Mg2Hg2RuO6 (C2/m) by r2SCAN meta-GGA → Bader volume averaged over Mg sites 4.7 Å^3, Bader volume averaged over Hg sites 22.8 Å^3, Bader volume averaged over Ru sites 10.8 Å^3, Bader volume averaged over O sites 13.9 Å^3
GaInMgTe4 (I-4, No. 82) by r²SCAN+rVV10 and r²SCAN → peak electromechanical coupling k² of the shear thickness mode 0.6 %, highest transverse thin-film piezoelectric coefficient e31,f 0.12 C/m2, energy-harvesting figure of merit FOM_max 0.15 GPa
ThZnN2 (R-3m, No. 166) by r2SCAN meta-GGA → in-plane (ab) electron effective mass 1.1 mₑ, effective electron mass in the c direction 0.62 mₑ
Hg2SnBr8 (C2/m) by r²SCAN+rVV10 → Bader volume averaged over Hg sites 26.4 Å^3, Bader volume averaged over Sn sites 14.9 Å^3, Bader volume averaged over Br sites 36.3 Å^3